C4 Hf1 Si1 Ti2 [P3m1, #156] / r2SCAN meta-GGA / unit cell volume (Z = 1): 104.2 Å³